tetragonal RuNi₄Al₅ (P4/mmm) | r²SCAN+SOC | near-Fermi-level density of states (DOS, window half-width ≈ 0.4 eV) 0.432 states/eV per atom
Zr4AgIn5 (P4/mmm) | r2SCAN | unscreened plasma frequency 4.47 eV | RMS Fermi velocity 5.55 ×10⁵ m/s | ρλ 14.6 ×10⁻¹⁶ Ω m² | minimum plasma energy ħω_p 3.32 eV | largest intraband plasma frequency 4.95 eV | ρλ product along the best axis 12.0 ×10⁻¹⁶ Ω m²
tetragonal SrScPt (P4/nmm) | r2SCAN | computed E_gap 0.00 eV
geikielite (MgTiO₃) | r2SCAN | computed E_gap 4.02 eV; vs measured: band gap = 3.7 eV (geikielite)
a-Se-Ge-Te-P (10 at.% Ge, 7 at.% Te and 5 at.% P, balance Se) | r²SCAN with HSE06's shift (remark: a learned potential made the glass) | n(1550 nm) 2.734
Ag3Al (R3) | r2SCAN | mean atomic volume 16.8 Å³ per atom
cubic AuIn (Pm3̄m) | r2SCAN | mean atomic volume 20.6 Å³ per atom
Be8Sn7SiAs16 (I-4) | r²SCANh | computed E_gap 1.47 eV
cubic KLiRbIrH₆ (F4̄3m) | r2SCAN | lowest Γ-point phonon frequency excluding acoustic modes (imaginary reported as negative) -353.4 cm-1 | average electronic part of the relative permittivity 3.341 | orientationally averaged refractive index in the long-wavelength limit 1.828 | linear birefringence (e-ray index minus o-ray index) 0.000
BaPt2Sn (Pnma) | r2SCAN | electronic density of states at the Fermi level N(EF) 0.51 per eV per atom
hexagonal Na₂Cs (P6₃/mmc) | PBEsol | elastic stiffness coefficient c33 9.26 GPa | elastic stiffness coefficient c44 2.52 GPa | Voigt-Reuss-Hill Poisson ratio ν_VRH 0.259 | longitudinal acoustic velocity (polycrystalline average) 2.136 km/s | aggregate shear-wave velocity VS 1.218 km/s | Debye temperature (elastic) 106.7 K
P6₃/mcm Ti₅Si₃(101̄0)/I4₁md NbAs(001) junction | r²SCAN+rVV10 | shortest distance across the interface 2.60 Å
Ca4NiO6 (R-3c), at 300 K | r²SCAN+U | κL along a in a single 100 nm grain 3.8 W/m-K | intragranular κ_lat along the b axis (grain size 100 nm) 3.8 W/m-K | c-axis lattice thermal conductivity of a single 100 nm grain 5.0 W/m-K
BaCa2Sb2 (P-3m1) | r²SCAN + spin-orbit coupling (remark: The undoped crystal's own electrons and holes change the coefficient by 10 μV/K or more up to 10¹⁸ per cm³ at 900 K, and the second set's often at heavier doping and lower temperature too. Those values hang on the gap, and on giving electrons and holes the same relaxation time. r2SCAN usually makes a gap too narrow. HSE06 gives these bands a gap of 1.62 eV) | conductivity-to-relaxation-time ratio (undoped, a direction, 900 K) 0.0021 ×10¹⁸ per Ω m s | σcc/τ at zero doping and T = 900 K 0.0014 ×10¹⁸ per Ω m s
tetragonal Ca₂PdPt₃Sn₄ (P4̄m2) | r2SCAN | real relative permittivity (n² − k²) at 633 nm -11 | ε2 at 633 nm 12
hexagonal ThNi₂Pt₃ (P6/mmm) | r2SCAN | magnetic moment 0.00 μ_B/atom
orthorhombic V₅NbC₂N₄ (Amm2) | r²SCAN+SOC (remark: doubtful: it includes the strain energy of another functional's geometry) | ΔHf -0.83 eV atom⁻¹
tetragonal AgMg₂AlTe₄ (I4̄2m), interstitial H | r²SCAN+rVV10, against HSE06's band edges | trap depth of the deepest defect level, relative to the nearest band edge 1.18 eV | donor depth below Ec 1.50 eV | acceptor level above the VBM 1.18 eV | formation energy of H_i⁺ at the VBM 0.72 eV
TiMoVO6 (P42nm), (100) surface, 9.4 Å film | HSE06 | computed min. direct gap 0.576 eV
Ca(OH)2 (P-3m1) | r2SCAN | ΔHf -2.02 eV atom⁻¹; vs measured: formation enthalpy = -235.5 kcal/mol (CdI2 type, 298 K)
Ti2SiGe3 (Amm2) | HSE06 | near-Fermi-level density of states (DOS, window half-width ≈ 0.2 eV) 0.644 states/eV per atom
orthorhombic La₂Ni₅Cu₅ (Pmmm) | r2SCAN | ΔHf -0.21 eV atom⁻¹
monoclinic BaRhSn (P2₁/c) | r2SCAN | principal EFG component Vzz at the Sn site 21.1 ×10²¹ V/m² | ηQ(Sn) 0.75
tetragonal ScGeSbO₆ (P4₂nm) | r2SCAN | computed smallest same-k valence-to-conduction gap with SOC 2.69 eV
ZrSeSBr2 (P-1) | r²SCAN+rVV10 shifted to the HSE06 gap | index of refraction at 589 nm along a principal axis tilted 15° from a 2.49 | refractive index at 589 nm for light polarized at 42° to b 2.57 | refractive index at 27° from [001] at a wavelength of 589 nm 2.59
Y5Rh4Pd (P4/mmm) | r2SCAN | modulus of rigidity 32.7 GPa | E-modulus 89.3 GPa | Poisson's ratio (μ) 0.37 | D_calc 7.90 g/cm³ | bulk modulus −V(∂P/∂V) 112 GPa | universal anisotropic index 0.07
Ti4CuGaC2 (P-6m2) | r2SCAN | unscreened free-electron (Drude) plasma energy 3.43 eV | lowest principal unscreened plasma frequency 2.13 eV | lowest volume plasmon energy Ep 15.81 eV | solar absorptance of an opaque sample 47 % | visible light transmittance of a 10 nm film 28 % | hyperbolic window width 0.00 eV
AgCr4SnSe8 (F-43m), at 300 K | r2SCAN (remark: metallic, and in good metals electrons carry most of the heat; the lattice part leaves out scattering by electrons, so may be too high) | phononic part of the thermal conductivity 3.6 W/m-K | lattice thermal conductivity κl in the absence of isotopic disorder 3.6 W/m-K | κL at 100 nm grain size 2.2 W/m-K | thermal diffusivity of the lattice 2.1 mm²/s | CV per unit volume 1.72 MJ/(m³ K) | anharmonic phonon linewidth as a percentage of phonon frequency (weighted by heat capacity) 1.3
tetragonal NaInTe₂ (P4̄m2) | HSE12s | computed min. direct gap 1.474 eV
tetragonal BaSr₂Sc₂O₆ (I4/mmm) | r2SCAN | slope of Eg versus pressure 10.2 meV/GPa | computed band gap volume deformation potential -1.11 eV | computed hydrostatic deformation potential of the lowest direct gap (dE/d ln V) -1.11 eV | bulk modulus −V(∂P/∂V) 108 GPa
Rh2O3(II)-type Fe2O3 (Pbcn) | PBEsol+U | highest polar LO phonon frequency 611 cm-1
triclinic K₃CdF₆ (P1̄) | HSE06 | computed direct gap Eg^dir 0.96 eV